DFT results

We ran r2SCAN+U on Mn4O13Sr7 (#14) and found that its elastic constant C11 is 194 GPa, its elastic constant C12 is 63.6 GPa, its elastic constant C13 is 62.2 GPa, its elastic constant C22 is 161 GPa, its elastic constant C23 is 41.9 GPa and its elastic constant C33 is 149 GPa. We ran r2SCAN on CoIr8 (#139) and found that its elastic constant C11 is 656 GPa, its elastic constant C12 is 158 GPa, its elastic constant C13 is 236 GPa, its elastic constant C33 is 579 GPa, its elastic constant C44 is 250 GPa and its elastic constant C66 is 167 GPa. We ran r2SCAN+rVV10 on ReTe2Cl12 (P-1) and found that its elastic constant C45 is 0.2 GPa, its elastic constant C46 is -2.0 GPa and its elastic constant C56 is -2.2 GPa. When BaF6PdSr (#41) is calculated with r2SCAN, the elastic constant C11 is 83.8 GPa, the elastic constant C12 is 52.5 GPa, the elastic constant C13 is 52.8 GPa, the elastic constant C22 is 83.4 GPa, the elastic constant C23 is 52.9 GPa and the elastic constant C33 is 113 GPa.